Computed values

PBEsol, harmonic, at constant volume predicts that ZrIrSb in F-43m (element: Sb) has a PBEsol harmonic phonon heat capacity C_V at 298 K of 70.8 J/(mol K).
PBEsol, harmonic, at constant volume gives MgCN2 in R-3m a PBEsol harmonic phonon heat capacity C_V at 298 K of 64.8 J/(mol K).
PBEsol, harmonic, at constant volume gives orthorhombic TbTl₉ in Cmmm a PBEsol harmonic phonon heat capacity C_V at 298 K of 248 J/(mol K).
PBEsol, harmonic, at constant volume predicts that half-Heusler TaRuSb (element: Sb) has a PBEsol harmonic phonon heat capacity C_V at 298 K of 70.5 J/(mol K).
PBEsol, harmonic, at constant volume predicts that rhombohedral ScAlCO in R3̄m has a PBEsol harmonic phonon heat capacity C_V at 298 K of 71.6 J/(mol K).
PBEsol, harmonic, at constant volume gives tetragonal BaCaNi₄P₄ in P4/mmm a PBEsol harmonic phonon heat capacity C_V at 298 K of 225 J/(mol K).
PBEsol, harmonic, at constant volume predicts that trigonal Li₃IrAl₂ in P3̄m1 has a PBEsol harmonic phonon heat capacity C_V at 298 K of 127.2 J/(mol K).
PBEsol, harmonic, at constant volume predicts that La3B2N3 in P2/m has a PBEsol harmonic phonon heat capacity C_V at 298 K of 145.6 J/(mol K).
PBEsol, harmonic, at constant volume predicts that tetragonal CaAlSi in I4₁md (element: Al) has a PBEsol harmonic phonon heat capacity C_V at 298 K of 67.2 J/(mol K).
PBEsol, harmonic, at constant volume predicts that rhombohedral CaY₂Co₂ in R3̄m (element: Ca) has a PBEsol harmonic phonon heat capacity C_V at 298 K of 119.0 J/(mol K).
PBEsol, harmonic, at constant volume predicts that triclinic MoO(P₂O₇) in P1 has a PBEsol harmonic phonon heat capacity C_V at 298 K of 177 J/(mol K).
PBEsol, harmonic, at constant volume predicts that rhombohedral Y₂NbBe₄S in R3̄m (element: Be) has a PBEsol harmonic phonon heat capacity C_V at 298 K of 157.6 J/(mol K).
PBEsol, harmonic, at constant volume predicts that tetragonal LaNi₂P₂ in I4/mmm has a PBEsol harmonic phonon heat capacity C_V at 298 K of 114.0 J/(mol K).
PBEsol, harmonic, at constant volume predicts that cubic Li₂CuSb in F4̄3m (element: Sb) has a PBEsol harmonic phonon heat capacity C_V at 298 K of 89.6 J/(mol K).
PBEsol, harmonic, at constant volume gives tetragonal YAu₂Al₂ in I4/mmm (element: Au) a PBEsol harmonic phonon heat capacity C_V at 298 K of 117.0 J/(mol K).
PBEsol, harmonic, at constant volume gives orthorhombic silver copper selenide (AgCuSe) in P2₁2₁2₁ a PBEsol harmonic phonon heat capacity C_V at 298 K of 72.3 J/(mol K).
PBEsol, harmonic, at constant volume predicts that trigonal Na₃BaSrN in P3m1 has a PBEsol harmonic phonon heat capacity C_V at 298 K of 144.6 J/(mol K).
PBEsol, harmonic, at constant volume gives monoclinic Si₃O₄NF in Cm a PBEsol harmonic phonon heat capacity C_V at 298 K of 135.9 J/(mol K).
PBEsol, harmonic, at constant volume predicts that cubic LiAuTe in F4̄3m (element: Te) has a PBEsol harmonic phonon heat capacity C_V at 298 K of 71.1 J/(mol K).
PBEsol, harmonic, at constant volume gives hexagonal trilithium niobate (Li₃NbO₄) in P6₃mc a PBEsol harmonic phonon heat capacity C_V at 298 K of 145.6 J/(mol K).
PBEsol, harmonic, at constant volume predicts that orthorhombic lutetium oxide hydroxide (LuO(OH)) in Pca2₁ has a PBEsol harmonic phonon heat capacity C_V at 298 K of 68.8 J/(mol K).
PBEsol, harmonic, at constant volume gives tetragonal Li₂RhP₂ in P4/mbm a PBEsol harmonic phonon heat capacity C_V at 298 K of 105.5 J/(mol K).
PBEsol, harmonic, at constant volume predicts that SrSnAs2 in I4/mcm has a PBEsol harmonic phonon heat capacity C_V at 298 K of 96.4 J/(mol K).
PBEsol, harmonic, at constant volume gives tetragonal HfGeTe in P4/nmm (element: Te) a PBEsol harmonic phonon heat capacity C_V at 298 K of 71.7 J/(mol K).
PBEsol, harmonic, at constant volume predicts that hexagonal LiErS₂ in P6₃mc has a PBEsol harmonic phonon heat capacity C_V at 298 K of 91.6 J/(mol K).
PBEsol, harmonic, at constant volume gives orthorhombic Nb₂Sn in Cmcm (element: Sn) a PBEsol harmonic phonon heat capacity C_V at 298 K of 70.8 J/(mol K).
PBEsol, harmonic, at constant volume predicts that CsNdHgSe3 in Cmcm has a PBEsol harmonic phonon heat capacity C_V at 298 K of 146.4 J/(mol K).
PBEsol, harmonic, at constant volume gives trigonal ThHgAsP in P3m1 a PBEsol harmonic phonon heat capacity C_V at 298 K of 95.2 J/(mol K).
PBEsol, harmonic, at constant volume predicts that tetragonal Sc₂AuSi₂ in I4/mmm (element: Au) has a PBEsol harmonic phonon heat capacity C_V at 298 K of 114.5 J/(mol K).
PBEsol, harmonic, at constant volume gives Pt2Al3 in P-3m1 a PBEsol harmonic phonon heat capacity C_V at 298 K of 113.0 J/(mol K).
PBEsol, harmonic, at constant volume predicts that monoclinic RbP₂N₃S in P2₁ has a PBEsol harmonic phonon heat capacity C_V at 298 K of 116.2 J/(mol K).